Simulation summary

1. orthorhombic Ga4ZrSc2 in No. 71: r2SCAN meta-GGA elastic constant C11 97.5 GPa, elastic constant C12 75.4 GPa, elastic constant C13 68.5 GPa, elastic constant C22 201 GPa, elastic constant C23 42.3 GPa, elastic constant C33 205 GPa
2. orthorhombic PtCuSbS2 in No. 36: r2SCAN meta-GGA elastic constant C11 163 GPa, elastic constant C12 86.5 GPa, elastic constant C13 59.7 GPa, elastic constant C22 155 GPa, elastic constant C23 62.0 GPa, elastic constant C33 215 GPa
3. monoclinic SnAuAs in No. 5: r2SCAN+rVV10 elastic constant C46 -11.2 GPa
4. orthorhombic Tm2SrS4 in No. 62: r2SCAN meta-GGA elastic constant C44 45.1 GPa, elastic constant C55 30.2 GPa, elastic constant C66 34.5 GPa
5. Fe2(SeO4)3 in P21/c: r2SCAN+U elastic constant C44 31.1 GPa, elastic constant C55 35.8 GPa, elastic constant C66 45.5 GPa, elastic constant C15 5.5 GPa, elastic constant C25 3.8 GPa, elastic constant C35 8.2 GPa
6. triclinic SnSr4N4 in No. 2: r2SCAN meta-GGA elastic constant C24 7.3 GPa, elastic constant C25 12.5 GPa, elastic constant C26 -0.9 GPa, elastic constant C34 -8.1 GPa, elastic constant C35 -1.6 GPa, elastic constant C36 -0.2 GPa
7. hexagonal PtPd2Mg3Y3 in No. 189: r2SCAN meta-GGA elastic constant C11 108 GPa, elastic constant C12 64.1 GPa, elastic constant C13 68.4 GPa, elastic constant C33 104 GPa, elastic constant C44 26.4 GPa
8. orthorhombic AuLaOTe in No. 67: r2SCAN meta-GGA elastic constant C44 17.2 GPa, elastic constant C55 46.0 GPa, elastic constant C66 35.0 GPa
9. CsWO2F3 in Imma: r2SCAN meta-GGA elastic constant C44 1.8 GPa, elastic constant C55 15.4 GPa, elastic constant C66 7.5 GPa
10. triclinic Ag3P2O8 in No. 2: r2SCAN meta-GGA elastic constant C24 -5.7 GPa, elastic constant C25 7.2 GPa, elastic constant C26 -11.7 GPa, elastic constant C34 17.7 GPa, elastic constant C35 21.1 GPa, elastic constant C36 2.5 GPa
11. triclinic AgTeS in No. 1: r2SCAN+rVV10 elastic constant C45 -2.0 GPa, elastic constant C46 3.2 GPa, elastic constant C56 -0.4 GPa
12. tetragonal Au2ScSb in No. 123: r2SCAN meta-GGA elastic constant C11 141 GPa, elastic constant C12 99.2 GPa, elastic constant C13 90.7 GPa, elastic constant C33 111 GPa, elastic constant C44 24.4 GPa, elastic constant C66 38.3 GPa
13. orthorhombic MgSeO4 in No. 62: r2SCAN meta-GGA elastic constant C11 172 GPa, elastic constant C12 39.7 GPa, elastic constant C13 57.6 GPa, elastic constant C22 95.9 GPa, elastic constant C23 26.3 GPa, elastic constant C33 109 GPa
14. Sr3Ag4Al4 in I-43m: r2SCAN meta-GGA (remark: elastically unstable) elastic constant C11 100 GPa, elastic constant C12 33.2 GPa, elastic constant C44 -1.6 GPa
15. tetragonal HfGeS in No. 129: r2SCAN meta-GGA elastic constant C11 246 GPa, elastic constant C12 74.2 GPa, elastic constant C13 76.1 GPa, elastic constant C33 257 GPa, elastic constant C44 81.4 GPa, elastic constant C66 114 GPa
16. monoclinic Na2Ni3P2O10H2 in No. 12: r2SCAN+U elastic constant C46 -8.8 GPa